Calculated properties

formula; symmetry; functional; electron effective mass [m_0]
C12H9O3PSe; R3c; r2SCAN+rVV10; 5.60